LuYIn2 (No. 225) was studied in MACE-MPA-0 (machine-learned potential), where its volume of the unit cell equals 419.2 Å³ and its number of formula units Z equals 4.

Rb2PtH4 (No. 139) was studied in PBEsol, where its volume of the unit cell equals 282.9 Å³ and its number of formula units Z equals 2.

Within WC, Cs2PdSe2 (Immm) is found to have a volume of the unit cell of 312.2 Å³ and a number of atoms in the cell of 10.

Within MACE-MPA-0 (machine-learned potential), BaAl2SnO6 (No. 123) is found to have a volume of the unit cell (10 atoms) of 113.4 Å³.

Within PBE, TlAg2AsO4 (No. 121) is found to have a volume of the unit cell (16 atoms) of 266.0 Å³.

Within PBEsol+D3(BJ), ilmenite-type cadmium metagermanate is found to have a volume of the unit cell (hexagonal axes, Z = 6) of 340.3 Å³.

AgNb2O6 (No. 14) was studied in r2SCAN, where its volume of the unit cell (Z = 2) equals 223.6 Å³ and its volume per atom equals 12.42 Å³.

Ti2GeSi3 (No. 25) was studied in LDA, where its volume of the unit cell equals 84.22 Å³ and its number of formula units Z equals 1.

ordered Zr1.5Hf1.5N4 (No. 166) was studied in PET-OMat-S (machine-learned potential), where its volume of the unit cell (hexagonal axes) equals 566.4 Å³ and its number of atoms in the cell equals 42.

Within MACE-MPA-0 (machine-learned potential), Pt5Zn3 (No. 65) is found to have a volume of the unit cell (16 atoms) of 237.8 Å³ and a volume per atom of 14.86 Å³.

Within r2SCAN, double perovskite strontium nickel tungstate (No. 87) is found to have a volume of the unit cell of 244.2 Å³ and a number of atoms in the cell of 20.

ZrVAg (P4/nmm) was studied in PBEsol, where its volume of the unit cell equals 103.4 Å³, its number of atoms in the cell equals 6 and its volume per atom equals 17.23 Å³.

Cr3WO6 (No. 146) was studied in r2SCAN+U, where its volume of the unit cell (hexagonal axes) equals 308.4 Å³, its number of atoms in the cell equals 30 and its volume per atom equals 10.28 Å³.

Within MACE-MPA-0 (machine-learned potential), Ag7CuNi4Sn4 (Pm) is found to have a volume of the unit cell of 270.4 Å³ and a number of formula units Z of 1.

AgAlGeO4 (No. 82) was studied in r2SCAN, where its volume of the unit cell equals 601.5 Å³, its number of formula units Z equals 6 and its volume per atom equals 14.32 Å³.

HfCuSi2 (No. 129) was studied in MS0, where its volume of the unit cell (8 atoms) equals 118.9 Å³.

Sr2TeO5 (C2/c) was studied in r2SCAN, where its volume of the unit cell equals 474.2 Å³ and its number of formula units Z equals 4.

Au2AgIn (Amm2) was studied in PBEsol, where its volume of the unit cell equals 283.4 Å³, its number of formula units Z equals 4 and its volume per atom equals 17.71 Å³.

Within r2SCAN, InCuSnS3 (No. 40) is found to have a volume of the unit cell (Z = 4) of 501.5 Å³.

Within r2SCAN, Co2Pt2GeSi (No. 99) is found to have a volume of the unit cell of 78.96 Å³ and a number of formula units Z of 1.

Within MACE-MPA-0 (machine-learned potential), Al2Sn2O7 (No. 12) is found to have a volume of the unit cell (Z = 2) of 289.1 Å³.

Pb3CdS4 (Pmn21) was studied in PET-MAD-S 1.6 (machine-learned potential), where its volume of the unit cell (16 atoms) equals 407.5 Å³.

TiWCu2 (P4/mmm) was studied in PBEsol, where its volume of the unit cell equals 54.42 Å³ and its number of formula units Z equals 1.

ordered Ga0.75Al0.25N (No. 6) was studied in r2SCAN, where its volume of the unit cell equals 89.28 Å³ and its number of atoms in the cell equals 8.

LiCu2SbI6 (P4/m) was studied in SevenNet-l3i5+D3(BJ) (machine-learned potential), where its volume of the unit cell (Z = 1) equals 348.5 Å³.

Within rVV10, Sn2H6Cl5SeTa (No. 36) is found to have a volume of the unit cell of 1269 Å³, a number of atoms in the cell of 60 and a volume per atom of 21.16 Å³.

MgPb2I6 (C2/m) was studied in HSE06+D3(BJ), where its volume of the unit cell equals 684.1 Å³ and its number of atoms in the cell equals 18.

SbBr3Cl6 (P-1) was studied in optB86b-vdW, where its volume of the unit cell (Z = 2) equals 620.4 Å³ and its volume per atom equals 31.02 Å³.

Nb5CuB2 (No. 140) was studied in r2SCAN, where its volume of the unit cell (Z = 4) equals 452.5 Å³.

Within r2SCAN, Y3MgGa (Cmcm) is found to have a volume of the unit cell (Z = 4) of 529.8 Å³.

AgSi2AsP2 (Imm2) was studied in r2SCAN, where its volume of the unit cell equals 241.7 Å³ and its number of atoms in the cell equals 12.

Within r2SCAN+rVV10, MnSbO4 (No. 109) is found to have a volume of the unit cell (24 atoms) of 261.8 Å³.